First-principles data

Ge(SO3)2 (P21/c), Dy on Ge's site; HSE06 (remark: further charges may be stable; 4f levels left out); E(+1/0) - E_VBM 1.28 eV; donor ionization energy (+1/0) 3.79 eV; acceptor ionization energy (0/−1) 2.32 eV; E_CBM - E(0/−1) 2.75 eV
D019 GaFe3; r2SCAN with spin–orbit coupling; magnetic anisotropy energy (MAE) -0.056 meV per magnetic atom; spin part of the magnetisation 1.78 T
orthorhombic NiMoB2 (Pnma), (001) surface, non-spin-polarized; r2SCAN; work function Φ 4.5 eV
tetragonal NiLa2P2 (I4/mmm), +3% biaxial strain parallel to (100), zero out-of-plane strain; HSE06; computed band gap Eg 0.0 eV
triclinic Sr3Ra3S2O4 (P-1); SCAN+rVV10 (remark: doubtful: the cell and its end members may not have kept one structure); formation energy referenced to the R-3m phases of RaSrS2 and RaSrO2 109.9 meV/atom
orthorhombic Pt2Si (Immm); r2SCAN; near-Fermi-level density of states (DOS, window half-width ≈ 0.2 eV) 0.330 states/eV per atom; ⟨vF⟩ 8.144 10⁵ m/s; direction-averaged Drude plasma frequency 7.084 eV; mean ρ0 × λ over crystal directions 9.717 10⁻¹⁶ Ω m²
SrP6N12H4 (Fmm2); r2SCAN; E_above_hull 0.0 meV/atom; cohesive energy 4.55 eV/atom; mass density 3.00 g/cm^3
orthorhombic Fe13Mn3 (Amm2); r2SCAN; net spin moment 2.3 μB per atom
tetragonal ZnInHf (P4/nmm); HSE06; computed band gap Eg 0.0 eV
rhombohedral NpLiNSe (R-3m); r2SCAN; net spin moment 0.0 μB per atom
B2 HoRh(110)/wurtz-stannite AgCd2GaS4(100) interface, coincidence cell 2; r2SCAN+rVV10 (remark: this method failed a lab check: work of separation); work of separation (WoS) 1.97 J/m²
monoclinic TiBa2O4 (P21/c); r2SCAN; separation between the self-trapped electron level and the bottom of the conduction band 2.01 eV; electron self-trapping energy 0.67 eV; Ti-site electron polaron level below the conduction band edge 2.01 eV